Within r²SCAN+rVV10, monoclinic C10H11CrNO2 (P21/m) is found to have an energy above the ground-state hull of 326 meV/atom, an atomisation energy per atom of 4.82 eV atom⁻¹ and a ρ_calc of 1.56 g/cm3. Within r²SCAN and r²SCAN+rVV10, rhombohedral P2Se6Zr (R3) is found to have a max. EO coefficient r_ij of 2.49 pm/V, a maximum electro-optic figure of merit n³r of 60.7 pm/V and a maximum electro-optic figure of merit n³r/ε (ε along the field) of 4.90 pm/V. cubic I8Li6Sn (Fm-3m) was studied in r²SCAN+rVV10 shifted to the HSE06 gap, where its refractive index n (λ → ∞) equals 2.18, its high-frequency relative permittivity equals 4.76, its 589 nm refractive index equals 2.30, its Abbe value equals 13, its absorption threshold for vertical transitions at α = 1 μm⁻¹ equals 3.42 eV and its computed E_onset − E_g equals 0.35 eV. monoclinic CCo8N3 (C2/m) was studied in r2SCAN, where its E_form equals 0.16 eV atom⁻¹. rhombohedral Cs3La3Se8Zr (R-3m) was studied in HSE06, where its computed bandgap energy equals 2.41 eV. orthorhombic Li4Lu2O5 (Cmmm) was studied in r2SCAN, where its effective mass of electrons along the crystallographic b axis equals 0.66 m₀, its a-axis electron effective mass equals 0.68 m₀ and its electron effective mass along [001] equals 0.75 m₀. hexagonal Gd6NiTe2 (P-62m) was studied in PBEsol, where its modulus of rigidity (G) equals 36 GPa and its modulus of elasticity equals 90 GPa. Within r2SCAN, a neutral vacant O site (Va_O) (site 4 of 6) in monoclinic H3LiO6Se2 (Pc) (48-atom supercell) is found to have a computed max. energy gap near E_F of 4.508 eV and a computed gap between the highest occupied and lowest unoccupied levels of 4.508 eV. As measured, undoped H3LiO6Se2 (Pc) has an optical gap of 4.9 eV (single crystal, 298 K, approximate value, optical absorption edge). tetragonal CoTa2 (I4/mcm) was studied in r2SCAN, where its E_form equals -0.19 eV atom⁻¹. monoclinic K3S6Sc2U (C2/m) was studied in r²SCAN shifted to the HSE06 gap, where its refractive index n (λ → ∞) equals 2.59, its high-frequency relative permittivity equals 6.70, its 589 nm refractive index equals 1.99, its long-wavelength Δn equals 0.615, its birefringence at 589 nm equals 0.407 and its absorption threshold for vertical transitions at α = 1 μm⁻¹ equals 1.03 eV. Cu2ScO4 (C2/c) was studied in r²SCAN shifted to the HSE06 gap, where its refractive index n (λ → ∞) equals 2.71, its high-frequency relative permittivity equals 7.32, its 589 nm refractive index equals 3.84, its long-wavelength Δn equals 0.530, its birefringence at 589 nm equals 1.051 and its absorption threshold for vertical transitions at α = 1 μm⁻¹ equals 1.99 eV. rhombohedral Be4C6K6O19 (R-3) was studied in r²SCAN+SOC, where its spin-splitting energy ΔE (VB) equals 0.00 meV, its valence-band linear Rashba/Dresselhaus spin-splitting coefficient equals 0.00 eV Å, its CB spin splitting equals 0.00 meV and its spin-splitting coefficient α for conduction electrons equals 0.00 eV Å. Ca2CoSbO6 (P21/m) was studied in r²SCAN+U, where its splitting between the top valence band and the next same-spin band equals 0.00 eV. Within LDA, rhombohedral N2Sc3Y3Zn2 (R-3m) (2/2 superlattice) is found to have an electronic density of states near the Fermi level (within about 0.4 eV) of 0.806 states/eV per atom. Within r2SCAN, tetragonal Cu4P8Si (I41/a) is found to have a gravimetric heat capacity at constant volume (298 K) of 0.521 J g⁻¹ K⁻¹. Free holes in cubic GeMg6O8 (Fm-3m) was studied in HSE06+SOC, where its thermopower at room temperature for a doping level of 1e+18 cm⁻³ equals 784 uV/K, its thermopower at room temperature for a doping level of 1e+19 cm⁻³ equals 586 uV/K, its thermopower at room temperature for a doping level of 1e+20 cm⁻³ equals 389 uV/K and its thermopower at room temperature for a doping level of 1e+21 cm⁻³ equals 197 uV/K. trigonal CaO8P2Si (P-3) was studied in HSE06, where its computed bandgap energy equals 7.90 eV. Within HSE12s, hexagonal Al2In3Ti3 (P-62m) is found to have a computed bandgap energy of 0.00 eV. Within r²SCAN+rVV10, CsVS3 (P-1) is found to have an energy above the ground-state hull of 13 meV/atom, an atomisation energy per atom of 4.18 eV atom⁻¹ and a ρ_calc of 3.46 g/cm3. monoclinic FeLaMgO6Sn (Pc) was studied in r²SCAN+U, where its E_form equals -2.51 eV atom⁻¹. Within r²SCAN+U, monoclinic Al2Fe3O12Si3 (Cc) is found to have a modulus of rigidity (G) of 96.5 GPa, a modulus of elasticity of 245 GPa, a Poisson coefficient of 0.27, a ρ_calc of 4.31 g/cm3, a bulk modulus of 180 GPa and an A_U of 0.00. As measured, Al2Fe3O12Si3 (almandine garnet, Ia-3d) has a shear modulus of 95.2 GPa. As measured, Al2Fe3O12Si3 (almandine, Ia-3d) has a Young's modulus of 241.8 GPa, a Poisson's ratio of 0.27 (298 K, average over crystal directions) and a bulk modulus of 178 GPa. As measured, Al2Fe3O12Si3 (almandite (garnet), Ia-3d) has a density of 4.25 g/cm³ (printed as specific gravity). CoIrPt8 (P4/m) was studied in PBEsol+DMFT, where its maximum long-time d-shell magnetic moment in the paramagnetic phase equals 1.683 μB, its largest instantaneous d-electron local moment equals 1.956 μB and its m*/m_band equals 1.729. Within r²SCAN+U, LiVO(PO4) (Pnma) is found to have an energy above the ground-state hull of 0.0 meV/atom and a ρ_calc of 3.35 g/cm3. orthorhombic Al2GaHf3NiPd2 (Amm2) was studied in r2SCAN, where its shortest Ni–Al bond length equals 2.45 angstrom, its shortest Ni–Ga bond length equals 2.48 angstrom, its shortest Pd–Al bond length equals 2.70 angstrom, its shortest Hf–Ni bond length equals 2.76 angstrom and its shortest Hf–Pd bond length equals 2.77 angstrom.